Formula, Symmetry, Case, Theory, Result
BaNd2O5Pt, P4/mbm, at 300 K, DFT (r2SCAN), 50% quantile of the κ_L-weighted phonon frequency distribution 56 cm-1; 90% quantile of the κ_L-weighted phonon frequency distribution 301 cm-1
Ca4O9Ta2, P-3c1, at 300 K, DFT (r2SCAN), 50% quantile of the κ_L-weighted phonon frequency distribution 60 cm-1; 90% quantile of the κ_L-weighted phonon frequency distribution 166 cm-1
half-Heusler ZrCoSb, F-43m, at 300 K, DFT (r2SCAN), 50% quantile of the κ_L-weighted phonon frequency distribution 115 cm-1; 90% quantile of the κ_L-weighted phonon frequency distribution 187 cm-1
Ba3BiCl3O3, Pnma, at 300 K, r2SCAN+rVV10, 50% quantile of the κ_L-weighted phonon frequency distribution 27 cm-1; 90% quantile of the κ_L-weighted phonon frequency distribution 104 cm-1
Co4MnS8, C2/m, at 600 K, DFT (r2SCAN), 50% quantile of the κ_L-weighted phonon frequency distribution 81 cm-1; 90% quantile of the κ_L-weighted phonon frequency distribution 158 cm-1
SnP2O6F2, P-3, at 600 K, r2SCAN+rVV10, 50% quantile of the κ_L-weighted phonon frequency distribution 52 cm-1; 90% quantile of the κ_L-weighted phonon frequency distribution 174 cm-1
CaB2S4, Pbcn, at 300 K, DFT (r2SCAN), 90% quantile of the κ_L-weighted phonon frequency distribution 429 cm-1
ErVO4, I41/a, at 600 K, DFT (r2SCAN), 50% quantile of the κ_L-weighted phonon frequency distribution 65 cm-1; 90% quantile of the κ_L-weighted phonon frequency distribution 299 cm-1
Al2MgSe3Te, P1, at 300 K, r2SCAN+rVV10, 50% quantile of the κ_L-weighted phonon frequency distribution 40 cm-1; 90% quantile of the κ_L-weighted phonon frequency distribution 96 cm-1
CuLa2OP2, C2/m, at 600 K, DFT (r2SCAN), 50% quantile of the κ_L-weighted phonon frequency distribution 53 cm-1; 90% quantile of the κ_L-weighted phonon frequency distribution 136 cm-1
O4Ti2V, Fdd2, at 600 K, r2SCAN+U, 50% quantile of the κ_L-weighted phonon frequency distribution 91 cm-1; 90% quantile of the κ_L-weighted phonon frequency distribution 252 cm-1
MnNa5O4, Pmn2_1, at 300 K, r2SCAN+U, 50% quantile of the κ_L-weighted phonon frequency distribution 48 cm-1; 90% quantile of the κ_L-weighted phonon frequency distribution 191 cm-1
BiCa2O6Y, R3, at 600 K, DFT (r2SCAN), 50% quantile of the κ_L-weighted phonon frequency distribution 57 cm-1; 90% quantile of the κ_L-weighted phonon frequency distribution 148 cm-1
CuLaP2Zn, P3m1, at 300 K, DFT (r2SCAN), 50% quantile of the κ_L-weighted phonon frequency distribution 62 cm-1; 90% quantile of the κ_L-weighted phonon frequency distribution 100 cm-1
F3PdRb, Pm-3m, at 300 K, DFT (r2SCAN), 50% quantile of the κ_L-weighted phonon frequency distribution 82 cm-1; 90% quantile of the κ_L-weighted phonon frequency distribution 237 cm-1
ZnNiO2, R-3m, at 300 K, r2SCAN+U, 50% quantile of the κ_L-weighted phonon frequency distribution 90 cm-1; 90% quantile of the κ_L-weighted phonon frequency distribution 248 cm-1
beta-B4MnO7, -, at 300 K, r2SCAN+U, 50% quantile of the κ_L-weighted phonon frequency distribution 106 cm-1; 90% quantile of the κ_L-weighted phonon frequency distribution 292 cm-1
Na5AuO4, C2/m, at 600 K, DFT (r2SCAN), 50% quantile of the κ_L-weighted phonon frequency distribution 60 cm-1; 90% quantile of the κ_L-weighted phonon frequency distribution 200 cm-1
Li4MoO5, P-1, at 300 K, DFT (r2SCAN), 50% quantile of the κ_L-weighted phonon frequency distribution 74 cm-1; 90% quantile of the κ_L-weighted phonon frequency distribution 313 cm-1
AuFeO4, I4_1md, at 600 K, r2SCAN+U, 50% quantile of the κ_L-weighted phonon frequency distribution 76 cm-1; 90% quantile of the κ_L-weighted phonon frequency distribution 158 cm-1
lacroixite (AlFNaO4P), -, at 300 K, DFT (r2SCAN), 50% quantile of the κ_L-weighted phonon frequency distribution 133 cm-1; 90% quantile of the κ_L-weighted phonon frequency distribution 413 cm-1
ZrNCl, R-3m, at 300 K, r2SCAN+rVV10, 50% quantile of the κ_L-weighted phonon frequency distribution 87 cm-1; 90% quantile of the κ_L-weighted phonon frequency distribution 199 cm-1
CrCu2GaO4, P-3m1, at 300 K, r2SCAN+U, 50% quantile of the κ_L-weighted phonon frequency distribution 69 cm-1; 90% quantile of the κ_L-weighted phonon frequency distribution 217 cm-1
KMgSb, P4/nmm, at 300 K, r2SCAN+rVV10, 50% quantile of the κ_L-weighted phonon frequency distribution 52 cm-1; 90% quantile of the κ_L-weighted phonon frequency distribution 104 cm-1
ScSe3Y, R3, at 300 K, r2SCAN+rVV10, 50% quantile of the κ_L-weighted phonon frequency distribution 39 cm-1; 90% quantile of the κ_L-weighted phonon frequency distribution 94 cm-1
O7V3, Pmmn, at 300 K, r2SCAN+U+rVV10, 50% quantile of the κ_L-weighted phonon frequency distribution 81 cm-1; 90% quantile of the κ_L-weighted phonon frequency distribution 330 cm-1
stannite-type CuInS4Zn2, -, at 600 K, DFT (r2SCAN), 50% quantile of the κ_L-weighted phonon frequency distribution 42 cm-1; 90% quantile of the κ_L-weighted phonon frequency distribution 79 cm-1
KO12P4Y, C2/c, at 600 K, DFT (r2SCAN), 50% quantile of the κ_L-weighted phonon frequency distribution 74 cm-1; 90% quantile of the κ_L-weighted phonon frequency distribution 734 cm-1
alpha-cristobalite GeO2, P41212, at 300 K, DFT (r2SCAN), 50% quantile of the κ_L-weighted phonon frequency distribution 59 cm-1; 90% quantile of the κ_L-weighted phonon frequency distribution 180 cm-1
alphaII-O5PV, -, at 600 K, r2SCAN+rVV10, 50% quantile of the κ_L-weighted phonon frequency distribution 126 cm-1; 90% quantile of the κ_L-weighted phonon frequency distribution 384 cm-1
double perovskite GdNbO6Sr2, -, at 300 K, DFT (r2SCAN), 50% quantile of the κ_L-weighted phonon frequency distribution 59 cm-1; 90% quantile of the κ_L-weighted phonon frequency distribution 176 cm-1
D03 Fe3Co, Fm-3m, at 600 K, DFT (r2SCAN), 50% quantile of the κ_L-weighted phonon frequency distribution 183 cm-1; 90% quantile of the κ_L-weighted phonon frequency distribution 253 cm-1